Calculated properties

With r²SCAN, we obtain for hexagonal Cm2CoB3 [P6/mmm, #191] a volume of the conventional unit cell of 165.1 Å³ and a number of atoms in the cell of 12.

With HISS, we obtain for tetragonal HfNi2Si3 [P-4m2, #115] a unit cell volume of 86.94 Å³ and a number of atoms in the cell of 6.

With PET-OMAD-S (machine-learned potential), we obtain for rhombohedral ordered Zr0.25Ti0.75S2 [R-3m, #166] a unit-cell volume (hexagonal axes, 36 atoms) of 701.1 Å³ and a volume per atom of 19.48 Å³.

With r²SCAN, we obtain for triclinic Y3CoZn [P-1, #2] a unit cell volume (10 atoms) of 241.4 Å³.

With r²SCAN, we obtain for rhombohedral Mg6SeTe5 [R3, #146] a cell volume V (hexagonal axes, 36 atoms) of 1167 Å³ and a volume per atom of 32.43 Å³.

Calculations on Cs2NaTa(O2)4 [I-42m] with r²SCAN yield a conventional cell volume of 407.3 Å³, a number of formula units Z of 2 and a volume per atom of 16.97 Å³.

With PET-OMat-S+D3(BJ) (machine-learned potential), we obtain for monoclinic In5GaAs6 [Cm, #8] a unit cell volume of 662.3 Å³ and a number of formula units Z of 2.

With optB88-vdW, we obtain for PdMoTe4 [P2/m] a volume of the conventional unit cell of 163.3 Å³ and a number of atoms in the cell of 6.

Calculations on CaMn2Sn2 [I4/mmm] with SCAN+rVV10 yield a unit-cell volume of 229.8 Å³ and a number of atoms in the cell of 10.

Calculations on trigonal ZrNbCAs [P-3m1, #164] with PET-OMAD-S (machine-learned potential) yield a volume of the unit cell (Z = 4) of 239.3 Å³ and a volume per atom of 14.96 Å³.

Calculations on AlB2-type ZrB2 [P6/mmm, #191] with PBEsol yield a unit cell volume of 30.23 Å³, a number of formula units Z of 1 and a volume per atom of 10.08 Å³.

With vdW-DF-C09, we obtain for orthorhombic NbTiGe2 [Cmmm, #65] a cell volume V of 130.3 Å³, a number of formula units Z of 2 and a volume per atom of 16.29 Å³.